First-principles data

compound  system  method  remark  result
Bi in place of Si at the interface of CoSi2(001) on Si(001), sevenfold  1.69×10¹⁴ per cm²  DFT (r2SCAN)  the contact is strongly strained; an idealized interface; this method failed its lab check  substitutional impurity energy on the silicon site in the second atomic plane of CoSi2, referenced to the principal interface site 0.17 eV; energy at the Si site in bulk CoSi2 relative to the main interface site 1.84 eV
Ge(001)/NiGe(001) heterointerface with C atoms occupying Ge sites  1.03×10¹⁴ per cm²  hybrid DFT (HSE06)  another sort of site lies lower; the contact is strongly strained; an idealized interface; the same calculation in r2SCAN failed its lab check  relative energy when substituting for Ge in the bulk-like region of Ge (main interface site = 0) 0.72 eV; site energy when replacing a host atom in the third germanium atomic layer, with the main interface site taken as zero 0.15 eV; energy change on moving the impurity from the main interface site to a substitutional site in the second atomic layer of Ge 0.01 eV; relative energy when substituting for Ge in the first Ge atomic layer (main interface site = 0) 0.00 eV; energy at an interstitial site in the interface with respect to the main interfacial site -0.60 eV; energy at the Ge site in bulk NiGe relative to the main interface site 1.62 eV
copper interstitial at the interface between In0.5Ga0.5P and the GaAs(001) substrate  1.56×10¹⁴ per cm²  hybrid DFT (HSE06)  -  interstitial site energy in the bulk-like region of GaAs, referenced to the main interfacial site 0.08 eV; energy at an interstitial site in the interface with respect to the main interfacial site -0.04 eV; interstitial site energy in the bulk-like region of In0.5Ga0.5P, referenced to the main interfacial site -0.07 eV
Sc replacing Ga or In at the interface of In0.5Ga0.5P grown on GaAs(001)  1.56×10¹⁴ per cm²  DFT (r2SCAN)  -  energy at the Ga site in bulk In0.5Ga0.5P relative to the main interface site -0.12 eV
Mg substituting for Si at the interface between GaP and the Si(001) substrate  1.69×10¹⁴ per cm²  DFT (r2SCAN)  -  relative energy when substituting for Si in the bulk-like region of Si (main interface site = 0) 1.33 eV; energy at the substitutional site in the seventh Si atomic layer relative to the main interface site 1.34 eV; site energy when replacing a host atom in the third silicon atomic layer, with the main interface site taken as zero 1.38 eV; relative energy when substituting for Si in the first Si atomic layer (main interface site = 0) 0.00 eV
As_Si at the A-type CoSi2/Si(111) interface  1.95×10¹⁴ per cm²  DFT (r2SCAN)  the contact is strongly strained; an idealized interface; this method failed its lab check  relative energy when substituting for Si in the bulk-like region of Si (main interface site = 0) 0.30 eV; relative energy ΔE (Si site, Si atomic layer 6, main interface site = 0) 0.23 eV; site energy when replacing a host atom in the third silicon atomic layer, with the main interface site taken as zero 0.06 eV; energy change on moving the impurity from the main interface site to a substitutional site in the second atomic layer of Si 0.00 eV; relative energy when substituting for Si in the first Si atomic layer (main interface site = 0) 0.09 eV; impurity energy on the Si sublattice in the first atomic plane of CoSi2, referenced to the principal interfacial site 0.67 eV
Bi_Ge or Bi_Si at the Ge/Si0.25Ge0.75(001) heterointerface  1.59×10¹⁴ per cm²  DFT (r2SCAN)  the alloy is an ordered stand-in  relative energy when substituting for Ge in the first Ge atomic layer (main interface site = 0) 0.00 eV; relative energy when substituting for Ge in the bulk-like region of Ge (main interface site = 0) 0.02 eV
Ni_Co at the 7-fold CoSi2(001)/Si(001) interface  1.69×10¹⁴ per cm²  DFT (r2SCAN)  the contact is strongly strained; an idealized interface; this method failed its lab check  ΔE (main interface site → interstitial site in Si interior) 2.36 eV; impurity energy on the Co sublattice in the first atomic plane of CoSi2, referenced to the principal interfacial site 0.00 eV; relative energy ΔE at the substitutional Co site in the third atomic layer of CoSi2 (main interface site taken as zero) 0.15 eV; energy at the Co site in bulk CoSi2 relative to the main interface site 0.18 eV
P segregated at the SiO2/Si(111) interface on the Si site, graded interface model  1.95×10¹⁴ per cm²  DFT (r2SCAN)  a nearly equal site gives another shift; energies inside the oxide are probably several eV too high; an idealized interface; this method failed its lab check  relative energy when substituting for Si in the bulk-like region of Si (main interface site = 0) 0.08 eV; relative energy ΔE (Si site, Si atomic layer 6, main interface site = 0) 0.10 eV; site energy when replacing a host atom in the third silicon atomic layer, with the main interface site taken as zero 0.02 eV; relative energy when substituting for Si in the first Si atomic layer (main interface site = 0) 1.14 eV; energy change on moving the impurity from the main interface site to a substitutional site in the second atomic layer of Si 0.00 eV; energy at the Si site in bulk SiO2 relative to the main interface site 4.46 eV
Al-doped MoSi2(110)/Si(111) interface (Al on Si site)  1.95×10¹⁴ per cm²  DFT (r2SCAN)  the contact is strongly strained; an idealized interface; this method failed its lab check  relative energy when substituting for Si in the bulk-like region of Si (main interface site = 0) 1.09 eV; relative energy ΔE (Si site, Si atomic layer 6, main interface site = 0) 1.02 eV; site energy when replacing a host atom in the third silicon atomic layer, with the main interface site taken as zero 0.84 eV; relative energy when substituting for Si in the first Si atomic layer (main interface site = 0) 0.69 eV; impurity energy on the Si sublattice in the first atomic plane of MoSi2, referenced to the principal interfacial site 0.00 eV; substitutional impurity energy on the silicon site in the second atomic plane of MoSi2, referenced to the principal interface site 0.15 eV